Calculated properties

## Mg3Pt4In (I4/mmm)
DFT (r2SCAN) results
computed band gap: 0.00 eV